First-principles data

1. CO2 (Cmce, orthorhombic): GAM (remark: doubtful: it includes the strain energy of another functional's geometry) E − E(R-3c) -1.23 meV/atom